Task: estimate the hybrid DFT (HSE06) result for La2WO4(TeO3)2 [C2/c].
Answer: calculated band gap 4.83 eV

Q: What does hybrid DFT (HSE06) give for CsKHgO2 [I4mm]?
A: The calculated band gap is 3.41 eV.

Task: estimate the N12-SX result for an isolated sheet of TaPtSe5 [Cmcm] (1-layer slab).
Answer: calculated band gap 0.00 eV

Q: What does r²SCANh give for Cu2AlGaS4 [P2221] (2/2 SL)?
A: The calculated band gap is 2.40 eV.